Calculations on SnCaS2 in I4_1/amd, #141 with r2SCAN+rVV10 yield a conventional cell volume (Z = 4) of 379.4 Å³.

Calculations on BaLa2HfO6 in R3 with SevenNet-0 (machine-learned potential) yield a conventional cell volume (hexagonal axes, 30 atoms) of 518.9 Å³.

Calculations on SnTi4N2 in Cmcm, #63 with r²SCAN yield a conventional cell volume (28 atoms) of 371.8 Å³ and a volume per atom of 13.28 Å³.

Calculations on IrZr in P2_1/m, #11 with r²SCAN yield a conventional cell volume (4 atoms) of 72.44 Å³ and a volume per atom of 18.11 Å³.